Computed values

crystal; space group; case; functional; result
Sc6As5Se; C2/m; (010) slab, 17.2 Å thin film; PET-MAD-S 1.6 (machine-learned potential); surface energy 1.59 J/m2
Ba3CoN2F; P4/mmm; -; r2SCAN meta-GGA; "plasma frequency 1.80 eV; rms Fermi velocity 2.81 ×10⁵ m/s; resistivity times mean free path 48.4 ×10⁻¹⁶ Ω m²; lowest plasma frequency 0.92 eV; highest plasma frequency 2.10 eV; resistivity times mean free path along best axis 35.2 ×10⁻¹⁶ Ω m²"